DFT results

| Crystal | Symmetry | Case | Functional | Result |
|---|---|---|---|---|
| B32 LiGa | - | -1% (001) biaxial strain | MACE-MPA-0 (machine-learned potential) | energy relative to the unstrained cell 0.315 meV/atom; mean in-plane stress, positive in tension -0.321 GPa |
| ordered Mg0.5Zn0.5O | P-6m2 | +1% strain applied along the [1-100] axis | rigid-ion Morse (force field) | energy relative to the unstrained cell 0.205 meV/atom; uniaxial stress, positive in tension 0.617 GPa |